DFT results

| formula | space group | theory | result |
|---|---|---|---|
| Zr2TiNi2Pd2As4 | Pm | r2SCAN meta-GGA | unit cell volume 181.9 Å³; number of atoms in the cell 11 |
| Ti3Ru4Ga | R-3m | r2SCAN meta-GGA | unit cell volume (hexagonal axes) 339.4 Å³; number of atoms in the cell 24 |
| La2Zn2O5 | Pnma | r2SCAN meta-GGA | unit cell volume 500.0 Å³; number of formula units Z 4 |
| CoMg3In | P4/mmm | HSE06 hybrid DFT | unit cell volume 110.4 Å³; number of formula units Z 1; volume per atom 22.08 Å³ |